Calculated properties

At the r²SCAN level, Y3Au4Ga2 [C2/m] shows a plasma energy of 4.20 eV, a Fermi-surface rms average of v_F of 5.54 ×10⁵ m/s, an electrical resistivity times electron MFP of 16.6 ×10⁻¹⁶ Ω m², a lowest Drude plasma frequency of 3.48 eV, an ω_p,max of 4.64 eV and a best-axis ρλ of 14.1 ×10⁻¹⁶ Ω m².
At the HSE06 level, ReIn [P6/mmm] (on the lattice of MnIn) shows a lowest Γ-point phonon frequency excluding acoustic modes (imaginary reported as negative) of -63.29 1/cm.
At the r2SCAN+rVV10 level, Sr2RhAl [R3m] (remark: doubtful: it includes the strain energy of another functional's geometry) shows a ΔE_f of -0.44 eV per atom.
At the r²SCAN level, C8H12Li2N2O13 [P21/m] shows a non-SOC r2SCAN band gap of 2.87 eV.
At the r2SCAN with HSE06 band edges level, substitutional F on the O site in Sr(NO3)2 (strontium nitrate) [Pa-3] shows a no. of unpaired e⁻ (charge +1) of 0.00, a no. of unpaired e⁻ (charge 0) of 1 and a no. of unpaired e⁻ (charge -1) of 0.00.
According to r²SCAN, SrMgPt2Sn [I-4m2] (remark: metallic, and in good metals electrons carry most of the heat) has a Wiedemann–Franz estimate of κ_e at T = 300 K of 51 W/(m·K), a bulk/shear modulus ratio of 3.36, a speed of longitudinal sound waves of 3.70 km s⁻¹, a transverse wave speed c_T of 1.71 km s⁻¹, an average acoustic velocity of 1.93 km s⁻¹, a Debye temp. of 204 K and a κ_min of 0.50 W/(m·K).
According to r2SCAN with HSE06 band edges, substitutional C on the N site in CaMg3GeN4 [Cm] (Wyckoff position 2a (0.14, 0, 0.54)) has a charge-state transition level (-/0) referenced to the VBM of 1.05 eV and a charge-state transition level (-/0) under the CBM of 1.27 eV.
According to r²SCAN, Zr0.82Al0.12La0.06O1.91 glass (remark: a learned potential made the glass) has an ε_s of 22.204.